triclinic KNa2FeH6 (P-1, no. 2) was studied in r²SCAN shifted to the HSE06 gap, where its refractive index n (λ → ∞) equals 1.71, its optical dielectric constant equals 2.93, its refractive index at a wavelength of 589 nm equals 1.74, its static electronic birefringence equals 0.015, its birefringence value (Δn) at λ = 589 nm equals 0.016 and its Abbe number equals 30.
a ScVO4(101)/CuInSe2(103) stack was studied in r²SCAN+rVV10, where its work of separation equals 0.763 J/m², its shortest nearest-neighbor distance across the interface equals 2.24 Å and its interface dipole equals -1.54 eV.